First-principles data

According to DFT (PBEsol), CsAcSeTe [R3m] has a lowest zone-centre optic mode frequency (negative when imaginary) of 48.18 cm⁻¹. At the hybrid DFT (HSE06) level, SrGa2H2 [P-3m1] shows a theoretical E_gap of 0.00 eV. According to rVV10, tetragonal BiOBr [P4/nmm] has a lattice parameter a of 3.988 angstrom and a c lattice constant of 8.237 angstrom. Measurements on it find a = 3.915, c = 8.076 Å (tetragonal). At the r2SCAN+rVV10 level, LiSeH [P-3m1] shows a magnetic moment per atom of 0.00 μB per atom.